Calculated properties

According to r2SCAN, Zn3Cu2Ti (P4/mmm) has a modulus of rigidity (G) of 57.6 GPa, an elastic modulus (E) of 150 GPa, a ν of 0.30, a theoretical density of 7.66 g/cm^3, a bulk modulus of 127 GPa and an AU of 2.2.
According to r2SCAN, Al2GaP3 (Cc) has a modulus of rigidity (G) of 53.4 GPa, an elastic modulus (E) of 134 GPa, a ν of 0.25, a theoretical density of 2.93 g/cm^3, a bulk modulus of 89.4 GPa and an AU of 0.47.
At the r2SCAN level, Ga2MnBaGe (P4/mmm) shows a modulus of rigidity (G) of 38.7 GPa, an elastic modulus (E) of 93.4 GPa, a ν of 0.21, a theoretical density of 6.08 g/cm^3, a bulk modulus of 53.2 GPa and an AU of 1.9.
At the r2SCAN+rVV10 level, TiAsTe4 (C2/m) shows a modulus of rigidity (G) of 16.7 GPa, an elastic modulus (E) of 43.5 GPa, a ν of 0.30, a theoretical density of 6.25 g/cm^3, a bulk modulus of 33.5 GPa and an AU of 2.4.